Calculated properties

According to PBEsol, Rb3ClBr2 (P-3m1) has a me* of 0.38 m₀.
According to r²SCAN, LaIr₂Al₁₀ (Cmcm, no. 63) has a CIELAB lightness of 82, an a* of -2, a CIE 1976 b* coordinate of 2 and a C* (CIELAB color) of 2.
According to r²SCAN, TiCu₂P₂ (P3̄m1, no. 164) has a reflectance at a wavelength of 450 nm of 55 %, a reflectance at a wavelength of 550 nm of 52 %, a reflectance at a wavelength of 633 nm of 52 % and a reflectance at a wavelength of 650 nm of 52 %.
According to r2SCAN+rVV10, the (11̄0) face of C₁₀H₈N₁₄Zn (P1̄, no. 2) (outermost layer N, subsurface half a layer of H, N (out of CN), CH (out of ZnC₂H₂N₃), N, 2 C (out of C₂N), N, N (out of C₂N), C, H, ZnCHN₃ (out of ZnC₂H₂N₃), H, N, C (out of CN), half a layer of H, HN₄, C, C and CH, from the bulk band edges) has a surface electron affinity (EA) of 2.79 eV.
At the r2SCAN shifted to the HSE06 gap + SOC level, SrBiNpO6 (P-31c) shows a refractive index at 589 nm (E ⊥ c) of 2.40 and a refractive index n in the crystallographic c direction at λ = 589 nm of 2.04.
According to r²SCAN, SnO₂ (C2/m, no. 12) (temperature: 300) has a r2SCAN BTE lattice thermal conductivity along c at room temperature of 19.02 W/m-K. As measured, SnO2 (tetragonal, P42/mnm) has a thermal conductivity of 51.4 W/(m K) (single crystal, along c, 298 K, laser flash).
At the r²SCAN level, Co3Ni2Pt3 (Immm) shows a formation enthalpy of -0.10 eV atom⁻¹.
According to r²SCAN, La₃Pd₄Zn₇ (C2/m, no. 12) has a ħω_p of 3.42 eV, a root mean square (RMS) electron velocity on the Fermi surface of 4.06 ×10⁵ m/s, an interconnect figure of merit ρλ of 18.4 ×10⁻¹⁶ Ω m², a smallest principal plasma frequency of 2.67 eV, a maximum Drude plasma frequency of 4.25 eV and a product of bulk resistivity and mean free path (ρ0λ) along the optimal axis of 12.5 ×10⁻¹⁶ Ω m².
According to r2SCAN+rVV10, the (0001) face of ScInSe₂ (R3̄m, no. 166) has a valence band maximum below the vacuum level of 4.32 eV.
According to r2SCAN+rVV10, a random alloy of Pt0.952Ti0.048Se2 (P-3m1) has an average first-neighbour Pt–Se interatomic distance of 2.51 Å and an average first-neighbour Ti–Se interatomic distance of 2.58 Å.
At the r2SCAN+rVV10 with HSE06 band edges level, hexagonal tungsten disulfide (0001) grown on hexagonal SrP (101̄0) shows a VBO (WS₂ − SrP) of -0.37 eV and a CBO (WS₂ − SrP) of -0.01 eV.
At the r2SCAN+rVV10 with HSE06 band edges level, tetragonal bismuth oxyselenide (112) grown on tetragonal silver orthosilicate (111) shows a VBO (Bi₂O₂Se − Ag₄SiO₄) of 0.201 eV.